Calculations on tetragonal Sr3Ru2O7 with MACE-MPA-0 (machine-learned potential) yield a cell volume V (Z = 2) of 324.1 Å³ and a volume per atom of 13.50 Å³.

With LDA, we obtain for monoclinic In4Al3GaN8 (space group Pm, monoclinic) a volume of the unit cell of 203.5 Å³ and a number of formula units Z of 1.

Calculations on orthorhombic ScNiB4 (space group Pbam, orthorhombic) with r²SCAN yield a unit-cell volume of 209.3 Å³ and a number of atoms in the cell of 24.

Calculations on rhombohedral Co3AgPd2Sb6 (space group R-3, rhombohedral) with GGA-PBEsol yield a volume of the unit cell (hexagonal axes, Z = 3) of 664.7 Å³.

With PET-MAD-S 1.6 (machine-learned potential), we obtain for cubic HgTe (space group F-43m, cubic) a unit cell volume (Z = 4) of 284.8 Å³.

Calculations on rhombohedral CdHg4SeTe4 (space group R3m, rhombohedral) with SOGGA11 yield a volume of the unit cell (hexagonal axes) of 1125 Å³ and a number of formula units Z of 3.

With r²SCAN, we obtain for trigonal KYHf2Te2O12 (space group P-3, trigonal) a volume of the conventional unit cell (18 atoms) of 264.6 Å³.

With LDA, we obtain for hexagonal TiClF (space group P63/mmc, hexagonal) a unit cell volume of 109.5 Å³ and a number of atoms in the cell of 6.

With r²SCAN, we obtain for hexagonal Li8GeO6 (space group P63cm, hexagonal) a unit cell volume of 276.9 Å³ and a number of formula units Z of 2.

Calculations on rhombohedral KFeO2 (space group R32, rhombohedral) with r2SCAN+U yield a unit cell volume (hexagonal axes) of 388.1 Å³ and a number of atoms in the cell of 24.

With r²SCAN, we obtain for Ni6AuZnN2 (space group Fm-3m) a unit cell volume of 426.8 Å³ and a number of atoms in the cell of 40.

With r²SCAN, we obtain for NbCu4 (space group I4/m) a cell volume V of 128.3 Å³ and a number of atoms in the cell of 10.

With GGA-PBE, we obtain for NiVSe (space group Pnma) a unit-cell volume (12 atoms) of 165.2 Å³.

With GGA-PBEsol, we obtain for tetragonal AgAuSn (space group I4mm, tetragonal) a conventional cell volume of 115.6 Å³ and a number of atoms in the cell of 6.

With PET-OMat-S (machine-learned potential), we obtain for orthorhombic Pd4Ni2Pt3 (space group Fmm2, orthorhombic) a unit cell volume of 521.7 Å³ and a number of formula units Z of 4.

With SevenNet-0 (machine-learned potential), we obtain for orthorhombic Nb3MoAl4 (space group Amm2, orthorhombic) a conventional cell volume (16 atoms) of 266.6 Å³.

Calculations on WMoGe4 (space group Cmme) with MACE-MPA-0 (machine-learned potential) yield a volume of the conventional unit cell of 374.2 Å³ and a number of formula units Z of 4.

Calculations on Sc3RuIr2P3 (space group Amm2) with LDA yield a unit cell volume (Z = 2) of 260.9 Å³.

Calculations on InAgTe2 (space group P-421m) with GGA-PBE yield a cell volume (Z = 2) of 238.9 Å³.

With MACE-MPA-0 (machine-learned potential), we obtain for rhombohedral Li7SbO6 (space group R3, rhombohedral) a volume of the unit cell (hexagonal axes, Z = 3) of 403.8 Å³ and a volume per atom of 9.615 Å³.

Calculations on Ba2CoMoO6 (space group Fm-3m) with GGA-PBE yield a volume of the conventional unit cell of 536.3 Å³, a number of formula units Z of 4 and a volume per atom of 13.41 Å³.

With r2SCAN+D4, we obtain for tetragonal Si2H2S3 (space group P-421c, tetragonal) a cell volume V of 519.4 Å³, a number of atoms in the cell of 28 and a volume per atom of 18.55 Å³.

Calculations on BaAl4Se7 (space group C2/c) with MACE-MPA-0 (machine-learned potential) yield a cell volume V (48 atoms) of 1419 Å³ and a volume per atom of 29.56 Å³.

Calculations on monoclinic RuSiO6 (space group Cm, monoclinic) with r2SCAN+rVV10 yield a volume of the unit cell (Z = 8) of 832.6 Å³.

With r²SCAN, we obtain for SrZn2Cu3 (space group P6/mmm) a volume of the unit cell of 99.86 Å³ and a number of atoms in the cell of 6.

Calculations on triclinic Mg2MnAs2O8 (space group P-1, triclinic) with GGA-PBEsol yield a cell volume of 161.6 Å³ and a number of atoms in the cell of 13.

Calculations on orthorhombic RbNpNbO6 (space group Imma, orthorhombic) with r2SCAN+U yield a volume of the conventional unit cell of 614.5 Å³ and a number of atoms in the cell of 36.

With GGA-PBEsol, we obtain for monoclinic Li2CdI4 (space group C2/m, monoclinic) a volume of the conventional unit cell (Z = 2) of 457.8 Å³.

Calculations on orthorhombic Ca2Ir3As4 (space group Fmmm, orthorhombic) with r²SCAN yield a volume of the unit cell of 707.0 Å³, a number of formula units Z of 4 and a volume per atom of 19.64 Å³.

With r2SCAN+rVV10, we obtain for GeSb4Se4 (space group P-3m1) a unit cell volume of 245.2 Å³, a number of formula units Z of 1 and a volume per atom of 27.25 Å³.

With r2SCAN+rVV10, we obtain for In3AlP4 (space group I-42m) a cell volume of 385.0 Å³, a number of formula units Z of 2 and a volume per atom of 24.06 Å³.

With GGA-PBEsol, we obtain for tetragonal ZrPtS4 (space group I41md, tetragonal) a unit cell volume of 485.4 Å³ and a number of formula units Z of 4.